{"formula": "ScFe6Ge6", "sg": "Cmcm", "xc": "DFT (r2SCAN)", "unit cell volume (52 atoms) [Å³]": 719.7, "volume per atom [Å³]": 13.84}
{"formula": "PbSn2Ti3Zr3", "sg": "P-62m", "xc": "HISS+SOC", "unit cell volume [Å³]": 185.9, "number of atoms in the cell": 9}
{"formula": "ordered HfSe1.5S1.5", "sg": "Pm", "xc": "r2SCAN+D4", "unit cell volume (8 atoms) [Å³]": 176.3}
{"formula": "VGa3O6", "sg": "P-1", "xc": "r2SCAN+U", "unit cell volume [Å³]": 213.8, "number of atoms in the cell": 20, "volume per atom [Å³]": 10.69}
{"formula": "VCeRbO5", "sg": "C2/c", "xc": "DFT (r2SCAN)", "unit cell volume [Å³]": 553.9, "number of formula units Z": 4}
{"formula": "BaCa2Sn4", "sg": "Immm", "xc": "AM05", "unit cell volume (14 atoms) [Å³]": 449.2}
{"formula": "KRb5O2Te", "sg": "P4/mmm", "xc": "SevenNet-l3i5 (machine-learned potential)", "unit cell volume [Å³]": 354.5, "number of atoms in the cell": 9}
{"formula": "Cu2NiSc", "sg": "R-3m", "xc": "DFT (r2SCAN)", "unit cell volume (hexagonal axes) [Å³]": 492.5, "number of atoms in the cell": 36}